Calculated properties

crystal; space group; functional; result
YOI; P4/nmm; vdW-DF3-opt2; "density ρ 5.49 g cm⁻³; formation energy with respect to competing phases -116 meV atom⁻¹"
tetragonal SrTb2Mg2; I4/mmm; DFT (PBE); "density ρ 4.76 g cm⁻³; density of states at the Fermi energy 1.23 per eV per atom"